First-principles data

KNbOI₄ (C2, monoclinic)
functional: r2SCAN+rVV10
cell volume per atom: 32.8 A^3/atom

ZnSe/Zn₀.₅Mg₀.₅S₀.₇₅Te₀.₂₅ heterojunction (substrate: GaAs(001))
functional: HSE06 with spin–orbit coupling
CBM of Zn₀.₅Mg₀.₅S₀.₇₅Te₀.₂₅ relative to ZnSe: 0.286 eV
VBM of ZnSe relative to Zn₀.₅Mg₀.₅S₀.₇₅Te₀.₂₅: 0.029 eV
calculated energy gap of ZnSe: 2.318 eV
calculated energy gap of Zn₀.₅Mg₀.₅S₀.₇₅Te₀.₂₅: 2.633 eV

Sr₄PdIn (C2/c, monoclinic)
functional: r2SCAN meta-GGA
Sr 4d partial density of states at the Fermi level per eV per Sr atom: 0.49
Pd 4d partial density of states at the Fermi level per eV per Pd atom: 0.050
In 5s partial density of states at the Fermi level per eV per In atom: 0.021
In 5p partial density of states at the Fermi level per eV per In atom: 0.86

BTe (Fmm2), +1.12% shear strain between [010] and [100]
functional: HSE06 hybrid DFT
remark: doubtful
harmonic mean of the directional hole effective masses: 0.280 mₑ

HgZnS2 (Pmn21)
functional: r2SCAN meta-GGA
K/G: 2.86
longitudinal wave speed cL: 4.00 km s⁻¹
transverse sound velocity: 1.95 km s⁻¹
average speed of sound: 2.19 km s⁻¹
Debye characteristic temperature: 231 K
minimum lattice thermal conductivity κ_min: 0.55 W/m·K

NaBeP (P4/nmm, tetragonal)
functional: r2SCAN+rVV10
enthalpy of formation: -0.56 eV per atom

orthorhombic Sr₂Ge (001) on top of cubic MgSe (100)
functional: r2SCAN+rVV10 with HSE06 band edges
VBM of Sr₂Ge relative to MgSe: 2.28 eV
CBM of Sr₂Ge relative to MgSe: 0.52 eV

titanium monosulphide (P6₃/mmc, hexagonal)
functional: PET-OMat-S (machine-learned potential)
lowest optical-branch frequency at the BZ center (negative for an imaginary mode): 225.0 1/cm